Simulation summary

Task: estimate the SevenNet-l3i5 (machine-learned potential) result for h-ScN (P63/mmc, hexagonal).
Answer: cell volume 54.42 Å³ and number of atoms in the cell 4

Q: What does GFN1-xTB (tight binding) give for Ga3BP4 (R3m, rhombohedral)?
A: The conventional cell volume (hexagonal axes, 24 atoms) is 478.9 Å³.

Q: What does revPBE give for orthorhombic CrB?
A: The cell volume is 67.68 Å³, the number of atoms in the cell is 8 and the volume per atom is 8.460 Å³.

Q: What does DFT (PBEsol) give for CaMgTi4O10 (Amm2)?
A: The unit cell volume is 441.9 Å³, the number of formula units Z is 2 and the volume per atom is 13.81 Å³.

Task: estimate the rev-vdW-DF2 result for BiAc2I2 (P-3m1, trigonal).
Answer: volume of the conventional unit cell 216.7 Å³ and number of formula units Z 1

Q: What does rev-vdW-DF2 give for NbCrSe4 (P-6m2, hexagonal) (remark: doubtful)?
A: The unit cell volume is 119.4 Å³ and the number of formula units Z is 1.

Q: What does DFT (PBEsol) give for RaLi2GeTe3Se (Cm, monoclinic)?
A: The unit cell volume (16 atoms) is 487.8 Å³.

Q: What does r2SCAN meta-GGA give for AlZn2Ni2 (I4/mmm, tetragonal)?
A: The cell volume V (Z = 2) is 120.6 Å³ and the volume per atom is 12.06 Å³.

Q: What does DFT (PBEsol) give for TiHfO4 (C2/m, monoclinic)?
A: The conventional cell volume (24 atoms) is 301.0 Å³.

Task: estimate the N12 result for Al2AgS4 (P-42m, tetragonal).
Answer: unit cell volume 149.9 Å³, number of formula units Z 1 and volume per atom 21.41 Å³

Task: estimate the BEEF-vdW result for AuNi2ZrHf (Cmmm, orthorhombic).
Answer: conventional cell volume (20 atoms) 331.3 Å³

Q: What does OFR2 give for GaAlSSe2 (Cc)?
A: The cell volume (Z = 4) is 468.8 Å³ and the volume per atom is 23.44 Å³.

Q: What does SevenNet-0 (machine-learned potential) give for Sn2CdMgO6 (R3, rhombohedral)?
A: The volume of the conventional unit cell (hexagonal axes, 30 atoms) is 378.0 Å³.

Task: estimate the r2SCAN meta-GGA result for FeThSi (I41md, tetragonal).
Answer: conventional cell volume (Z = 4) 243.6 Å³ and volume per atom 20.30 Å³

Q: What does r2SCAN+rVV10 give for Mo6AgTe6 (C2/m, monoclinic)?
A: The volume of the conventional unit cell is 652.1 Å³, the number of atoms in the cell is 26 and the volume per atom is 25.08 Å³.

Q: What does DFT (PBE) give for Al6Fe6Tm (Immm, orthorhombic)?
A: The unit-cell volume is 363.2 Å³, the number of atoms in the cell is 26 and the volume per atom is 13.97 Å³.